Calculated properties

[r²SCAN] ScPdGa5 in No. 123: g(EF) = 0.32 per eV per atom